First-principles data

crystal, space group, theory, S_vib(50 K) [J/(mol K)], S_vib(100 K) [J/(mol K)], S_vib(200 K) [J/(mol K)], S_vib(298 K) [J/(mol K)], S_vib(600 K) [J/(mol K)], S_vib(1000 K) [J/(mol K)]
chalcopyrite BeGeN2, -, r²SCAN, 0.8, 5.6, 22.0, 40.8, 92.0, 138.0
NbNiB, "Cmcm, No. 63", r²SCAN, 3.0, 15.3, 42.0, 63.3, 108.9, 145.5
TlHgAsS3, "Cmce, No. 64", r2SCAN+rVV10, 59.4, 116.4, 196.8, 250.8, 351.6, 427.2
Ba2CaF8, Cm, r²SCAN, 33, 109, 244, 340, 524, 661
Ba3Al(BO3)3, "R-3, No. 148", r²SCAN, 22, 80, 195, 291, 507, 691
AgZn2MnSe4, "I-42m, No. 121", r²SCAN, 53.6, 129.6, 242.4, 316.8, 452.8, 554.4
MnAl2TiO6, "R3, No. 146", r2SCAN+U, 3, 21, 80, 141, 284, 404
ordered Ga0.5Al0.5Cl2, "Pnna, No. 52", r2SCAN+rVV10, 23.4, 52.2, 91.2, 117.6, 167.1, 204.9
BaGeTeO6, "P312, No. 149", r²SCAN, 16.2, 48.6, 115.2, 173.7, 305.1, 413.1
szomolnokite (FeSO4·H2O), -, r2SCAN+U, 9.9, 36.9, 90.9, 136.8, 243.9, 338.4
Cs2Mg(SCN)4·2H2O, "C2/c, No. 15", r2SCAN+rVV10, 82, 197, 378, 512, 788, 1014
Co7NiSi16, "Fm-3m, No. 225", r²SCAN, 14, 82, 290, 473, 854, 1152
Cd3Se2S, "Cc, No. 9", r2SCAN+rVV10, 48.0, 105.6, 189.6, 245.4, 347.4, 423.0
Lu2S3, R-3c, r²SCAN, 20.0, 57.5, 120.5, 165.0, 248.5, 311.5
Fe3B7O14, "Cc, No. 9", r2SCAN+U, 7, 41, 142, 247, 530, 797
Cu2MnIn, "Fm-3m, No. 225", r²SCAN, 20.0, 57.6, 114.8, 152.4, 220.4, 271.2